Computed values

[hybrid DFT (HSE06)] La₂Cu₂GeSn (P-6m2): conventional cell volume = 142.3 Å³, number of formula units Z = 1
[SevenNet-0 (machine-learned potential)] HgZn₃O₄ (P3m1): conventional cell volume = 109.5 Å³, number of formula units Z = 1
[r2SCAN0] gamma'-molybdenum monocarbide (P6₃/mmc): conventional cell volume (8 atoms) = 81.68 Å³
[DFT (r2SCAN)] SmTbS₃ (Pnma): conventional cell volume = 447.0 Å³, number of formula units Z = 4
[SevenNet-0 (machine-learned potential)] PdCuAsSeS (Cmc2₁): conventional cell volume (20 atoms) = 384.4 Å³
[DFT (PBEsol)] In₃GaAl₂P₆ (P3m1): conventional cell volume = 273.4 Å³, number of formula units Z = 1
[EAM (force field)] ordered Mo₁.₅W₀.₅Pt₃Au₃ (I4mm): conventional cell volume = 529.0 Å³, number of atoms in the cell = 32, volume per atom = 16.53 Å³
[DFT (PBE)] fcc Ir (Fm-3m): conventional cell volume = 57.85 Å³, number of atoms in the cell = 4, volume per atom = 14.46 Å³
[DFT (PBEsol)] Ir₂Cu₂Pd (R-3m): conventional cell volume (hexagonal axes, Z = 3) = 198.8 Å³
[rev-vdW-DF2] AlRhF₆ (R-3): conventional cell volume (hexagonal axes) = 266.7 Å³, number of atoms in the cell = 24, volume per atom = 11.11 Å³
[DFT (PBE)] NaFeAsO₄ (Pnma) (remark: not the ground state): conventional cell volume = 356.2 Å³, number of atoms in the cell = 28
[DFT (PBE)] fluorite-type scandium dihydride (Fm-3m): conventional cell volume = 108.0 Å³, number of atoms in the cell = 12